r²SCAN+rVV10 with independent particles and HSE06's gap, at 589 nm predicts that F4 Na1 O2 Re1 (space group P-421m) has a birefringence at 589 nm (if below the direct band gap) of 0.025 and a refractive index at 589 nm (for photon energies below the direct gap) of 1.75.

r²SCAN+rVV10 with independent particles and HSE06's gap, at 589 nm gives Au1 K1 S2 (space group C2/m) a birefringence at 589 nm (if below the direct band gap) of 1.444 and a refractive index at 589 nm (for photon energies below the direct gap) of 2.69.

r²SCAN with independent particles and HSE06's gap, at 589 nm gives Hg1 Nb1 O3 (space group P21/c) a birefringence at 589 nm (if below the direct band gap) of 0.293 and a refractive index at 589 nm (for photon energies below the direct gap) of 2.53.

r²SCAN with independent particles and HSE06's gap, at 589 nm gives Hg3TiMoO2F8 (space group P-1) a birefringence at 589 nm (if below the direct band gap) of 0.653 and a refractive index at 589 nm (for photon energies below the direct gap) of 2.15.

r²SCAN with independent particles and HSE06's gap, at 589 nm predicts that antifluorite Rb2Te (space group Fm-3m) has a birefringence at 589 nm (if below the direct band gap) of 0.000 and a refractive index at 589 nm (for photon energies below the direct gap) of 1.98.

r²SCAN+rVV10 with independent particles and HSE06's gap, at 589 nm gives Br3 La1 O1 (space group P21) a birefringence at 589 nm (if below the direct band gap) of 0.952 and a refractive index at 589 nm (for photon energies below the direct gap) of 2.40.

r²SCAN with independent particles and HSE06's gap, at 589 nm gives As2 Cd1 O6 (space group P-31m) a birefringence at 589 nm (if below the direct band gap) of 0.052 and a refractive index at 589 nm (for photon energies below the direct gap) of 1.92.